Computed values

crystal  space group  functional  result
PbTiBr6  P312  LDA  cell volume (8 atoms) 240.5 Å³
W5RhIr6  No. 71  r²SCAN  unit cell volume (24 atoms) 353.5 Å³
rocksalt InN  -  GFN1-xTB (tight binding)  conventional cell volume 114.8 Å³; number of formula units Z 4
Hf2PdSi2  No. 12  r²SCAN  unit cell volume (20 atoms) 331.2 Å³
Mg16S15I  I-43m  r²SCANh  volume of the conventional unit cell (Z = 2) 1492 Å³
GaB3NP3  No. 6  BEEF-vdW  cell volume V 97.28 Å³; number of formula units Z 1
Zr2Mo3Ir  No. 166  PET-MAD-S 1.6 (machine-learned potential)  conventional cell volume (hexagonal axes, 18 atoms) 320.1 Å³
LiGe3AsTe5  No. 160  optB86b-vdW  unit cell volume (hexagonal axes, 30 atoms) 793.8 Å³; volume per atom 26.46 Å³
La2Ag3In4Al  No. 115  r²SCAN  unit-cell volume 242.8 Å³; number of atoms in the cell 10; volume per atom 24.28 Å³
HfTi3N4  Cmmm  GFN1-xTB (tight binding)  unit-cell volume 149.3 Å³; number of atoms in the cell 16
YTi3  Cmcm  r²SCAN  volume of the unit cell 327.1 Å³; number of atoms in the cell 16
CdZnS2  No. 160  LDA+U  unit-cell volume (hexagonal axes, 12 atoms) 254.8 Å³; volume per atom 21.24 Å³
PbSi4C5  No. 82  GFN1-xTB (tight binding)  cell volume V (20 atoms) 243.0 Å³; volume per atom 12.15 Å³
MgCdZn2O4  No. 65  N12  volume of the unit cell 165.2 Å³; number of formula units Z 2
BaSr3O4  No. 221  rigid-ion Morse (force field)  volume of the unit cell 144.4 Å³; number of formula units Z 1; volume per atom 18.05 Å³
ScAgCuGa  No. 216  HSE  volume of the conventional unit cell (16 atoms) 261.7 Å³